DFT results

double perovskite Sr<sub>2</sub>CoNbO<sub>6</sub> (space group Fm-3m, no. 225) by r²SCAN+U → avg. on-site spring constant k of Sr 103 N/m, avg. on-site spring constant k of Co 444 N/m, avg. on-site spring constant k of Nb 505 N/m, avg. on-site spring constant k of O 215 N/m
MgMn<sub>3</sub>Ru<sub>3</sub>As<sub>4</sub> (space group P-6m2, no. 187) by r²SCAN → electric field gradient V<sub>zz</sub> at Mg 0.39 ×10²¹ V/m², EFG asymmetry parameter η at the Mg site 0.00, magnitude of the Mg quadrupole coupling constant 1.88 MHz, highest Mg NQR frequency 0.563 MHz, electric field gradient V<sub>zz</sub> at Mn -3.58 ×10²¹ V/m², EFG asymmetry parameter η at the Mn site 0.16